DFT results

BaO3(010) surface [Aea2], top layer O, then BaO by r²SCAN -> surface energy 0.41 J/m2
Ag3NSeO3 [R3c] by HSE06 -> calculated smallest valence-to-conduction band separation at the same k-point 2.23 eV, calculated Eg (with SOC) 2.03 eV, theoretical density 6.14 g/cm^3, formation energy with respect to competing phases 334 meV/atom
Al2Au2Ba [I4/mmm] by r²SCAN -> absorption cross section per unit volume of a small sphere in water from 400 to 700 nm 17 μm²/μm³, absorption cross section per unit volume of a small sphere in water from 700 to 1350 nm 5.9 μm²/μm³
PbCd4O5 [I4/m] by r2SCAN shifted to the HSE06 gap+SOC -> calculated optical absorption onset relative to Eg 0.86 eV, direct-transition absorption onset at α = 10 × 10⁴ cm⁻¹ 2.33 eV, α_direct at λ = 589 nm 0.00 per μm, limiting efficiency of a 0.5-micrometre-thick solar cell based on the direct absorption spectrum 8.9 %
GeOSe [P-4] by HSE06 -> calculated Eg 2.73 eV
AuNa2P [Cmcm] by r2SCAN shifted to the HSE06 gap -> direct-transition absorption onset at α = 10 × 10⁴ cm⁻¹ 1.37 eV, limiting efficiency of a 0.5-micrometre-thick solar cell based on the direct absorption spectrum 21.2 %
Ag2BaSSiTe3 [Cm], electrons in the conduction band by HSE06+SOC -> thermopower S with 1e+18 carriers/cm³ at 300 K -394 μV/K, thermopower S with 1e+19 carriers/cm³ at 300 K -206 μV/K, thermopower S with 1e+20 carriers/cm³ at 300 K -77 μV/K, thermopower S with 1e+21 carriers/cm³ at 300 K -26 μV/K
InGeF5 [Immm] by r²SCAN -> effective mass of electrons 0.83 m0
Cs2EuP2O7 [C2/c] by r²SCAN -> valence-band separation Ev1 − Ev2 within the VBM spin channel 0.00 eV
Y8AgGe5 [I-4] by r²SCAN -> number of electrons in occupied 4d states per Y atom 2.0, mean energy of the filled yttrium 4d states measured from the Fermi level -2.02 eV, number of electrons in occupied 4d states per Ag atom 9.7, mean energy of the filled silver 4d states measured from the Fermi level -5.40 eV, number of electrons in occupied 4s states per Ge atom 1.4, mean energy of the filled germanium 4s states measured from the Fermi level -8.25 eV
baddeleyite-type HfO2, In on the Hf site adjacent to Nb on the Hf site by HSE06 (remark: the host may rearrange around In_Hf(+1)) -> association energy (energy released on pairing) for Fermi level at the host's own trapped hole's level -0.11 eV
NaO2Ru [C2/m] by r²SCAN -> theoretical density 6.02 g/cm^3